crystal; symmetry; case; functional; remark; result
CsTaI3; P63/mmc; -; DFT-r2SCAN; -; formation energy -0.9 eV per atom
IrCo2; P-6m2; -; SevenNet-l3i5 (machine-learned potential); not the ground state; volume 12 Å³ per atom
Nb2FeB2; P4/mbm; -; DFT-r2SCAN; -; resistivity times mean free path along worst axis 21.4 ×10⁻¹⁶ Ω m²
CeVO4Cl; C2/m; -; DFT-r2SCAN; -; mean electron effective mass 21.00 electron masses
CaScPd2Ga2; P-3m1; -; DFT-r2SCAN; -; "elastic constant (C11) 152 GPa; elastic constant (C12) 88.9 GPa; elastic constant (C13) 46.8 GPa; elastic constant (C33) 81.6 GPa; elastic constant (C44) 23.6 GPa; elastic constant (C14) 0.3 GPa"
amorphous Zn63Sn26In11 oxide; -; -; r2SCAN+rVV10; a learned potential made the glass; "harmonic heat capacity (500 K) 0.497 J/(g K); harmonic heat capacity (600 K) 0.511 J/(g K)"
LuPS4; P21/c; -; r2SCAN and r2SCAN+rVV10; -; static dielectric constant 8
Ca4PdIn(010) surface; C2/c; film 13.8 angstroms in thickness; DFT-PBEsol; -; surface energy 0.6 J/m²